According to r2SCAN with HSE06 band edges, Zr on Ta's site in Ta3N5 [Cmcm] (site 4c at 0 0.2 0.25, in equilibrium with the phases into which the crystal would decompose) has a ΔE_f(q = +3) with the Fermi energy at the VBM of -0.79 eV, a ΔE_f(q = +2) with the Fermi energy at the VBM of 0.17 eV, a ΔE_f(q = +1) with the Fermi energy at the VBM of 1.44 eV and a ΔE_f(q = -1) with the Fermi energy at the VBM of 1.87 eV.
According to r2SCAN, monoclinic WRuPt4 [#12] has a relative change in magnetic moment per unit volumetric strain, (dM/M)/(dV/V) of 14.5 and an inverse volume compressibility of 294 GPa.
According to PBEsol, Mg2Cu5O7 [Imm2] has a near-Fermi-level density of states (DOS, window half-width ≈ 0.4 eV) of 0.895 states/eV per atom, a near-E_F spin polarization of -8.73 % and a maximum local spin moment of 0.197 μB.
At the r2SCAN+rVV10 level, hexagonal Sr2Ca3As3 [#193] shows a magnetic moment on the calcium atom of 0.06 μB.
At the r2SCAN level, L12-ordered AgAu3 shows a number of 4d electrons per silver atom in filled states of 9.9, a mean energy of the filled silver 4d states measured from the Fermi level of -4.57 eV, a number of 5d electrons per gold atom in filled states of 9.8 and a mean energy of the filled gold 5d states measured from the Fermi level of -4.33 eV.
At the r2SCAN+rVV10 level, Ag2MgGeTe4 [I-42m] (temperature: 300) shows a lattice thermal conductivity κ_L in the c direction at 300 K from the phonon BTE with the r2SCAN functional of 0.68 W m-1 K-1.
According to r2SCAN, the (041) orthorhombic Ba5In2Sb6 surface [#55] (remark: on (041), N next to Ba, H to Ba and Sb) has a r2SCAN activation energy for dissociation of adsorbed NH3 of 1.15 eV, a r²SCAN barrier height E_b for dissociative chemisorption of gaseous NH3 of 0.37 eV and an E_TS for NH3 dissociation in r2SCAN of 0.367 eV.
According to r2SCAN+rVV10, K5CuAs2 [R-3m] has an electron DOS mass m_de of 0.24 m0, an effective density of states in the conduction band at 300 K of 3e+18 cm^-3, a ΔE to next CB of 1.68 eV, a m_h* of 3.8 m0, a m_h* (DOS) of 13 m0 and a valence-band effective DOS at 300 K of 1.2e+21 cm^-3.